DFT results

Task: estimate the r2SCAN with HSE06 band edges result for S on F's site in ErMoO4F (P21/c) (remark: further charges may be stable).
Answer: emission width at 300 K (hole capture at charge -1) 0.64 eV